Computed values

formula & symmetry & system & theory & result \\
\hline
RaSiO$_{3}$ & P2$_{1}$2$_{1}$2$_{1}$, no. 19 & - & r2SCAN + SOC & valence spin splitting 38 meV; valence spin splitting coefficient α 0.32 eV Å; conduction spin splitting 0.00 meV \\
MgIrO4 & Pnc2 & at 300 K & r2SCAN meta-GGA & median free path (heat carriers) 76 nm; median speed (heat carriers) 3.2 km/s; median lifetime (heat carriers) 21 ps \\